{"formula": "tetragonal intermetallic NbPt₁₄Zn", "sg": "P4/mmm, #123", "xc": "DFT-r2SCAN", "ε2 at 0.5 eV excluding the intraband (Drude) term": 147, "ε2 at 0.75 eV excluding the intraband (Drude) term": 80, "ε2 at 1 eV excluding the intraband (Drude) term": 53, "ε2 at 1.25 eV excluding the intraband (Drude) term": 44, "ε2 at 1.5 eV excluding the intraband (Drude) term": 55, "ε2 at 2 eV excluding the intraband (Drude) term": 34}
{"formula": "tetragonal intermetallic Mg₃ZnIn₂", "sg": "P4/mmm, #123", "xc": "DFT-r2SCAN", "spectral width of the hyperbolic regime [eV]": 0.00, "average interband ε₂ between 800 and 2500 nm": 20}
{"formula": "Ca2MgNi4As3", "sg": "P-4m2", "xc": "DFT-r2SCAN", "average volume per atom [Å³ per atom]": 16.3}
{"formula": "SrPt3Al2", "sg": "P6/mmm", "xc": "DFT-r2SCAN", "remark": "metallic, and in good metals electrons carry most of the heat", "κe at 300 K (Wiedemann–Franz, PBEsol+SOC) [W m⁻¹ K⁻¹]": 56, "B/G": 1.86, "longitudinal speed of sound [km s⁻¹]": 4.66, "speed of sound (transverse waves) [km s⁻¹]": 2.61, "Debye velocity [km s⁻¹]": 2.90, "Debye temperature [K]": 328, "κph,min [W m⁻¹ K⁻¹]": 0.79}
{"formula": "monoclinic Ba₂BiSbO₆", "case": "substitutional Co on the Sb site", "xc": "r2SCAN with HSE06 band edges", "remark": "further charges may be stable", "zero-phonon line energy E_ZPL for capture of an electron by the defect with charge -1 [eV]": 1.54, "Franck–Condon relaxation energy on electron trapping by the -1 charge state [eV]": 0.47, "average phonon energy for electron capture in charge state -1 [meV]": 57, "lower-bound estimate of the Huang–Rhys parameter S for electron trapping in charge state -1": 8.4, "emission peak energy for radiative electron capture in charge state -1 [eV]": 1.07}
{"formula": "trigonal CaInPuCl₆ (calcium indium plutonium chloride)", "sg": "P3̄1c, #163", "xc": "r2SCAN+U", "In 5s orbital occupancy per atom": 2.0, "centre of gravity of the occupied In 5s states with respect to the top of the valence band [eV]": -1.99, "In 5p orbital occupancy per atom": 0.6, "Pu 6d orbital occupancy per atom": 1.8, "Pu 5f orbital occupancy per atom": 5.2, "centre of gravity of the occupied Pu 5f states with respect to the top of the valence band [eV]": -0.57}
{"formula": "rhombohedral intermetallic Ca₂LaPt₉", "sg": "R3̄m, #166", "xc": "DFT-r2SCAN", "density of electronic states at εF [per eV per atom]": 0.59}
{"formula": "tetragonal YRhSi (yttrium rhodium silicide)", "sg": "P4/nmm, #129", "xc": "DFT-PBEsol", "average volume per atom [Å³ per atom]": 18.3}
{"formula": "orthorhombic YWN₃ (yttrium tungsten nitride)", "sg": "Ama2, #40", "case": "600 K", "xc": "DFT-r2SCAN", "median velocity of phonons carrying heat along the best-conducting direction [km s⁻¹]": 2.7, "median τ of heat-carrying phonons along the κ_max direction [ps]": 3.6}
{"formula": "K6CoSe4", "sg": "P63mc", "xc": "r2SCAN+rVV10", "root-mean-square displacement of potassium along the c axis at 298 K [angstrom]": 0.165, "K RMS displacement ⊥ c at 298 K [angstrom]": 0.151, "root-mean-square displacement of cobalt along the c axis at 298 K [angstrom]": 0.128, "Co RMS displacement ⊥ c at 298 K [angstrom]": 0.115, "root-mean-square displacement of selenium along the c axis at 298 K [angstrom]": 0.137, "Se RMS displacement ⊥ c at 298 K [angstrom]": 0.127}
{"formula": "rhombohedral B2 Ba1 O4", "sg": "R3̄c, #167", "case": "300 K", "xc": "DFT-r2SCAN", "thermal-conductivity-weighted median phonon group velocity [km s⁻¹]": 2.2}
{"formula": "tetragonal LaAu₂InGe (lanthanum gold indium germanide)", "sg": "P4/nmm, #129", "xc": "DFT-r2SCAN", "plasma frequency [eV]": 4.79, "RMS Fermi velocity [×10⁵ m/s]": 7.61, "electrical resistivity times electron MFP [×10⁻¹⁶ Ω m²]": 17.5, "min. plasma freq. [eV]": 4.61, "plasma frequency along the direction where it is highest [eV]": 4.87, "best-axis ρλ [×10⁻¹⁶ Ω m²]": 16.4}
{"formula": "KScS2", "sg": "R-3m", "xc": "DFT-HSE06", "theoretical electronic band gap [eV]": 2.82}
{"formula": "RhAuZn4", "sg": "Immm", "xc": "DFT-r2SCAN", "Zn–Zn nearest-neighbor distance [angstrom]": 2.44, "shortest Rh–Au distance [angstrom]": 2.74}
{"formula": "Sr3Tc2O7", "sg": "I4/mmm", "xc": "DFT-r2SCAN", "average volume per atom [Å³ per atom]": 13.3}
{"formula": "hexagonal Ca1 O1 S1 Zn1", "sg": "P6₃mc, #186", "case": "O-on-S antisite", "xc": "DD-RSH-CAM", "remark": "further charges may be stable", "trap level Et − Ev (2+/0) [eV]": 0.19, "trap depth Ec − Et (2+/0) [eV]": 4.78, "trap level Et − Ev (0/2-) [eV]": 4.56, "trap depth Ec − Et (0/2-) [eV]": 0.41}
{"formula": "Sn4SiGe5", "sg": "Cm", "xc": "PET-OMat-S (machine-learned potential)", "lowest optical phonon frequency at Γ (imaginary shown as negative) [cm⁻¹]": 47.72}
{"formula": "orthorhombic FeCmO₃", "sg": "Pnma, #62", "xc": "r2SCAN+U shifted to the HSE06 gap", "refractive index extrapolated to infinite wavelength": 2.29, "ε_inf": 5.26, "real part of the complex refractive index at 589 nm": 2.39, "Δn (long-wavelength limit)": 0.029, "optical birefringence at 589 nm": 0.035, "νd": 18}
{"formula": "YPtP", "sg": "P63/mmc", "xc": "DFT-r2SCAN", "unscreened Drude plasma frequency ħω_p [eV]": 3.47, "minimum unscreened plasma energy over polarizations [eV]": 3.37, "lowest volume plasmon energy Ep [eV]": 16.64, "solar absorptance αs (opaque) [%]": 55, "T_lum (film thickness 10 nm) [%]": 37, "spectral width of the hyperbolic regime [eV]": 0.00}
{"formula": "Rh(111) on LaOCl(001) (matlockite structure)", "xc": "r2SCAN+rVV10", "vertical distance across the interface [angstrom]": 2.45}
{"formula": "orthorhombic LiUTiS₄ (lithium uranium titanium sulfide)", "sg": "Imma, #74", "xc": "DFT-r2SCAN", "main component Vzz of the EFG tensor at Li [×10²¹ V/m²]": -0.04, "main component Vzz of the EFG tensor at Ti [×10²¹ V/m²]": -3.68, "η of the EFG at Ti": 0.22, "magnitude of the Ti quadrupole coupling constant [MHz]": 22.0, "highest NQR transition frequency for Ti [MHz]": 4.69}
{"formula": "clinopyroxene ZnSiO₃", "case": "mobile holes (h⁺)", "xc": "r2SCAN with spin–orbit coupling", "thermoelectric power at 900 K and a carrier density of 1e+18 cm⁻³ [μV/K]": 861, "thermoelectric power at 900 K and a carrier density of 1e+19 cm⁻³ [μV/K]": 663, "thermoelectric power at 900 K and a carrier density of 1e+20 cm⁻³ [μV/K]": 465, "thermoelectric power at 900 K and a carrier density of 1e+21 cm⁻³ [μV/K]": 269}
{"formula": "Rb2NiCl6", "sg": "Fm-3m", "xc": "r2SCAN+U+rVV10", "specific heat at constant volume at 298 K [kJ/(kg K)]": 0.475}
{"formula": "tetragonal intermetallic Sr₂PdAg", "sg": "P4/mmm, #123", "xc": "AM05", "theoretical electronic band gap [eV]": 0.00}